formula  space group  case  method  remark  result
GaAlNAs  Pmn2_1, No. 31  -  PBEsol+D3  -  density of states within about 0.2 eV of the Fermi energy 0.066 states/eV per atom
IrRh2Co4  C2/m  -  LDA  -  density of states within about 0.2 eV of the Fermi energy 1.541 states/eV per atom; electron spin polarization in an energy window around E_F -7.31 %; max. atomic spin moment m_s 1.470 μB
cubic Ni4N  -  -0.8% biaxial strain in the (001) plane  OFR2  -  density of states within about 0.2 eV of the Fermi energy 1.552 states/eV per atom; electron spin polarization in an energy window around E_F -42.65 %; max. atomic spin moment m_s 0.667 μB; strain energy E_s 1.732 meV atom⁻¹; direction-averaged in-plane stress σ_ip (positive for tension) -3.817 GPa
ordered Ba0.5Ca1.5Zn  P4mm, No. 99  -  r2SCAN  doubtful  density of states within about 0.2 eV of the Fermi energy 0.844 states/eV per atom